Simulation summary

DFT-r2SCAN run on NiFe2VO6 (space group Pc, No. 7) finished: formation energy = -1.84 eV per atom